Calculations on orthorhombic RbB5C (space group No. 26) with DFT-r2SCAN yield a unit cell volume (14 atoms) of 145.5 Å³.
With MACE-MPA-0 (machine-learned potential), we obtain for K2TaAlO6 (space group I4/mmm) a unit cell volume (Z = 2) of 249.5 Å³.